Computed values

crystal; space group; method; remark; K/μ; speed of sound (longitudinal) [km/s]; shear wave velocity [km/s]; average sound velocity [km/s]; θ_Debye [K]; amorphous limit of the lattice thermal conductivity [W m⁻¹ K⁻¹]
YMg2Cu4; I4/mmm; r²SCAN; metallic, and in good metals electrons carry most of the heat; 3.05; 4.57; 2.18; 2.45; 288; 0.77
SrCa2N2; P-3m1; r²SCAN; -; 2.18; 5.67; 3.03; 3.38; 381; 0.93
Au3Zn8; C2/m; r²SCAN; metallic, and in good metals electrons carry most of the heat; 3.00; 3.90; 1.87; 2.11; 255; 0.70
CuPdAsO6; P-31c; r²SCAN; -; 2.78; 6.28; 3.09; 3.47; 481; 1.5
Sc3FeRu4; P4/mmm; r²SCAN; metallic, and in good metals electrons carry most of the heat; 2.31; 5.69; 2.98; 3.33; 398; 1.0
Zr2Pt2Ag; P4/mbm; r²SCAN; metallic, and in good metals electrons carry most of the heat; 3.06; 4.37; 2.08; 2.34; 261; 0.67
SrGeOS2; P212121; r²SCAN; -; 1.51; 4.09; 2.42; 2.68; 280; 0.61
SrCu3Ti4O12; Im-3; r²SCAN; -; 1.82; 8.53; 4.80; 5.34; 733; 2.1
C5H3CuIN3S; P21/c; r2SCAN+rVV10; -; 2.84; 2.85; 1.40; 1.57; 191; 0.52
Na2MnGeF6; R3; r2SCAN+U; -; 3.54; 4.46; 2.02; 2.28; 284; 0.83
NbRu5Si4; P4/mmm; r²SCAN; metallic, and in good metals electrons carry most of the heat; 2.74; 6.65; 3.30; 3.70; 469; 1.3
Na3YBr6; P21/c; r2SCAN+rVV10; -; 2.10; 3.07; 1.66; 1.85; 180; 0.38
La6In5Sn; Cmmm; r²SCAN; metallic, and in good metals electrons carry most of the heat; 3.65; 3.19; 1.43; 1.61; 153; 0.34
La4Ag3Zn; P4/mmm; r²SCAN; metallic, and in good metals electrons carry most of the heat; 2.65; 3.35; 1.68; 1.88; 186; 0.41
La2NiCuZn4; Amm2; r²SCAN; metallic, and in good metals electrons carry most of the heat; 2.57; 3.92; 1.99; 2.23; 250; 0.62
Sr2Au3InGa4; P-4m2; r²SCAN; metallic, and in good metals electrons carry most of the heat; 2.54; 3.53; 1.79; 2.01; 214; 0.51
Nb6Mo; C2/m; r²SCAN; metallic, and in good metals electrons carry most of the heat; 6.62; 5.03; 1.78; 2.03; 232; 0.71
C17H16N2; P-1; r2SCAN+rVV10; -; 2.30; 3.78; 1.98; 2.22; 316; 0.99
SrNbO3; Cmcm; r²SCAN; metallic, and in good metals electrons carry most of the heat; 2.04; 6.98; 3.80; 4.24; 529; 1.4
CaFe2PN; Cmcm; r²SCAN; metallic, and in good metals electrons carry most of the heat; 1.36; 6.91; 4.21; 4.65; 584; 1.5
MgPd2Pt4; C2/m; r²SCAN; metallic, and in good metals electrons carry most of the heat; 2.94; 4.33; 2.10; 2.36; 283; 0.77
Rb2S3; Cmc21; r2SCAN+rVV10; -; 1.91; 3.24; 1.80; 2.00; 193; 0.40
Ce(TeO3)2; P21/c; r²SCAN; -; 1.71; 3.75; 2.15; 2.39; 285; 0.72
Mg4NiIn; Immm; r²SCAN; metallic, and in good metals electrons carry most of the heat; 2.11; 4.62; 2.49; 2.78; 304; 0.72
C2H4N3O4PZn; Pca21; r2SCAN+rVV10; -; 2.79; 4.59; 2.26; 2.54; 346; 1.1
Sr2Mg15Al2; R-3m; r²SCAN; metallic, and in good metals electrons carry most of the heat; 1.23; 6.01; 3.76; 4.14; 423; 0.89
Rb2HgTe; Fm-3m; r2SCAN+rVV10; -; 1.74; 2.36; 1.35; 1.50; 132; 0.25
Ca3Mg2Zn; P4/mmm; r²SCAN; metallic, and in good metals electrons carry most of the heat; 1.72; 4.76; 2.72; 3.03; 294; 0.60
TiMo2C2; C2/c; r²SCAN; metallic, and in good metals electrons carry most of the heat; 1.59; 7.73; 4.52; 5.02; 658; 1.8
CuNiTeO6; P42nm; r2SCAN+U; -; 2.21; 6.94; 3.69; 4.12; 566; 1.7
Ag3Sc3TiSe8; R-3m; r²SCAN; -; 3.76; 3.82; 1.69; 1.91; 200; 0.50
CoRh2Al3; P4/mmm; r²SCAN; metallic, and in good metals electrons carry most of the heat; 1.68; 6.95; 4.00; 4.45; 569; 1.5